Computed values

compound, space group, system, theory, remark, computed VBM–CBM gap [eV]
C2H12B2N2, P21/c, -, HSE06, -, 7.61
Ca2TaVO6, P-1, -, HSE06, -, 2.38
CsPbAs(010), R3m, 10.9 Å thin film, HSE06, -, 0.98
C15H11F2NO, P-1, -, HSE06, -, 3.27
Cs2HgOH, P21/m, -, HSE06, -, 0.00
CaSn2, P-3m1, +1.5% uniaxial strain along [11-20], HSE06, -, 0.00
GeSi35C36, P3m1, -, DD-r2SCANH with spin-orbit coupling, -, 1.32
CsHg2AlS4, I222, -, HSE06, -, 2.81
AtCl3, Cmc21, [100]–[001] shear strain: +3.6%, HSE06+D3, doubtful: it relaxed to a cell whose proportions differ from the given one's by over 8%, 2.49
C4H4CuN4O6, Pmna, -, HSE06, -, 3.79
Cr2Ir, Fd-3m, "(001)-plane biaxial strain: +1%, cell clamped out of plane", HSE06, -, 0.00
BaCaSr2Zn2Bi4, Cm, ε_biax = +1.5% in the (001) plane, r2SCAN, -, 0.19